First-principles data

| formula | symmetry | system | functional | remark | result |
|---|---|---|---|---|---|
| trirutile MgSb₂O₆(001) with a cubic ZrMo₂(100) overlayer, lattice match 2 | - | - | r2SCAN+rVV10 | this method failed a lab check: work of separation | work of separation 5.00 J/m² |
| SnIn₂ZnBa | I4mm | - | r2SCAN meta-GGA | - | highest phonon energy 22 meV |
| Np₂CuLiO₂Te₂ | P-4m2 | - | r2SCAN meta-GGA | - | field gradient Vzz (Li) 0.007 ×10²¹ V/m²; field gradient's asymmetry (Li) 0.03; quadrupole coupling size (Li) 0.0063 MHz; highest NQR line (Li) 0.0031 MHz; field gradient Vzz (Cu) -0.79 ×10²¹ V/m²; field gradient's asymmetry (Cu) 0.54 |
| mullite-type Al₂Ga₂Bi₂O₉ | - | temp. 300 K | r2SCAN meta-GGA | - | frequency below which heat is carried in 100 nm grains (50%) 69 cm-1; frequency below which heat is carried in 100 nm grains (90%) 272 cm-1 |